Simulation summary

[DFT (r2SCAN)] LiPuO2 [P2_1/c]: shortest Li–O distance = 1.86 angstrom, shortest Pu–O distance = 2.29 angstrom
[DFT (r2SCAN)] Ce3CuSiS7 [P6_3]: distance to the convex hull = 0.0 meV per atom, cohesive energy = 5.26 eV atom⁻¹, theoretical density = 4.61 g/cm3 [measured: density = 4.673 g/cm³ (hexagonal, X-ray density from lattice parameters)]
[r2SCAN+rVV10 with HSE06 band edges] cubic TiPtGe (110)/cubic HfO2 (110) interface: valence-band edge of TiPtGe above that of HfO2 = 3.26 eV, conduction-band edge of TiPtGe above that of HfO2 = -0.663 eV
[DFT (r2SCAN)] BaRuAuP [P4/nmm]: Bader volume averaged over Ba sites = 26.4 Å^3, Bader volume averaged over Ru sites = 16.8 Å^3, Bader volume averaged over Au sites = 27.5 Å^3, Bader volume averaged over P sites = 21.0 Å^3
[DFT (r2SCAN)] CaTiSiF2 [P3m1]: low-frequency dielectric constant = 44.7
[DFT (r2SCAN)] Fe2Se3 [Cmc21]: maximum altermagnetic spin splitting = 0.20 eV, average altermagnetic (AM) splitting of opposite-spin bands = 0.033 eV, altermagnetic (AM) stabilisation energy ΔE = min(E_non-AM) − min(EAM) = 15.6 meV per magnetic atom
[DFT (r2SCAN)] MgCrPaO6 [C2]: formation energy = -2.81 eV atom⁻¹
[DFT (r2SCAN)] Cu2HgSnS4 [Pmn2_1], temp. 300 K: lattice heat conductivity = 1.9 W m⁻¹ K⁻¹, isotopically pure lattice thermal conductivity = 2.0 W m⁻¹ K⁻¹, lattice thermal conductivity at a grain size of 100 nm = 1.2 W m⁻¹ K⁻¹, lattice thermal diffusivity αL = 1.1 mm²/s, CV per unit volume = 1.80 MJ/(m³ K), anharmonic phonon line width in % of frequency (heat-capacity-weighted average) = 2.6
[r2SCAN+U+rVV10] CsKFe2Cl8 [C2/m]: cell volume per atom = 31.8 Å^3/atom
[DFT (r2SCAN)] TiCrGeC [P-3m1]: main component Vzz of the EFG tensor at Ti = 0.64 ×10²¹ V/m², EFG asymmetry parameter η at the Ti site = 0.00, magnitude of e²qQ/h at the Ti site = 3.82 MHz, highest NQR transition frequency for Ti = 0.819 MHz, main component Vzz of the EFG tensor at Cr = -0.02 ×10²¹ V/m², main component Vzz of the EFG tensor at Ge = -19.8 ×10²¹ V/m²
[r2SCAN+U] Sr4NiO6 [R-3c]: wavenumber of the most intense infrared band = 457 1/cm, intensity of the strongest infrared line = 1460 km/mol, combined IR intensity of all vibrational modes = 6241 km/mol, highest infrared-active longitudinal optical mode frequency = 552 1/cm
[DFT (r2SCAN)] Ba3Sr2Au3 [Cm]: D(EF) = 0.76 per eV per atom
[DFT (r2SCAN)] ThAs8O18 [C2/c]: formation energy = -1.62 eV atom⁻¹
[hybrid DFT (HSE06)] Al4NSb3 [I-42m], +1.5% strain applied along the [110] axis: cell volume per atom = 22.9 Å^3/atom
[r2SCAN+rVV10] La3SnS2 [Immm]: reflectivity (450 nm) = 33 %, reflectivity (550 nm) = 34 %, reflectivity (633 nm) = 34 %, reflectivity (650 nm) = 34 %
[hybrid DFT (HSE06)] La2O3 (lanthanum oxide) [R-3]: computed lowest direct band-gap energy E_dir = 5.228 eV [measured: La2O3 (C-form, Ia-3): optical gap = 5.6 eV (film, onset of strong absorption, UV absorption edge)]
[r2SCAN+U] Rb3Cd2MnF9 [P-3m1]: shortest Mn–F distance = 2.11 angstrom, shortest Cd–F distance = 2.21 angstrom, shortest Rb–F distance = 3.07 angstrom
[DFT (r2SCAN)] Ca3Au2In4 [C2/m]: interband contribution to ε2 at 0.5 eV = 46, interband contribution to ε2 at 0.75 eV = 27, interband contribution to ε2 at 1 eV = 23, interband contribution to ε2 at 1.25 eV = 28, interband contribution to ε2 at 1.5 eV = 27, interband contribution to ε2 at 2 eV = 23
[DFT (r2SCAN)] YAu2(SO4)4 [C2/m]: rate of change of the band gap with pressure = -1.8 meV/GPa, computed derivative of the band gap with respect to ln V = 0.07 eV, computed dE_g^dir/d ln V = 0.20 eV, bulk modulus (K) = 37.6 GPa
[r2SCAN+rVV10] Cs2TcICl5 [I4mm]: distance to the convex hull = 18 meV per atom, cohesive energy = 3.45 eV atom⁻¹, theoretical density = 3.90 g/cm3, formation energy per atom including spin-orbit coupling = -1.642 eV atom⁻¹
[DFT (r2SCAN)] Nb3V3Rh2 [Pmm2]: ρλ figure of merit along the worst transport axis = 15.9 ×10⁻¹⁶ Ω m²
[r2SCAN+rVV10] I4/mmm TiH2(112) on Fm-3m GeTe(100): minimum atom–atom distance between film and substrate = 2.40 angstrom, interface dipole (ID) = -1.00 eV
[LDA (VWN)] MnAlSn [I4mm]: computed bandgap energy = 0.23 eV
[r2SCAN+rVV10] CsNa2SbCl6 [R3]: main component Vzz of the EFG tensor at Cs = 5.59 ×10²¹ V/m², EFG asymmetry parameter η at the Cs site = 0.00, magnitude of e²qQ/h at the Cs site = 0.464 MHz, highest NQR transition frequency for Cs = 0.099 MHz, main component Vzz of the EFG tensor at Sb = -4.53 ×10²¹ V/m², EFG asymmetry parameter η at the Sb site = 0.00